Calculated properties

ordered CuI0.5Br0.5 in P4/nmm
functional: HSE06+D3
net spin moment: 0.00 μB per atom

TaHfC2 in P4/mmm
functional: PET-MAD-S 1.6 (machine-learned potential)
frequency of the lowest Γ-point optical mode (negative values denote imaginary frequencies): 125.8 cm-1

ordered MgS0.4Se0.4Te0.2 in R3m
functional: DFT (PBEsol)
electron band mass: 0.21 m₀

Li3Cu2Be in P-3m1
functional: r2SCAN meta-GGA
mass density: 3.56 g/cm³
energy relative to competing phases: 105 meV/atom
cohesive energy per atom: 2.67 eV/atom
DOS at the Fermi level: 0.36 per eV per atom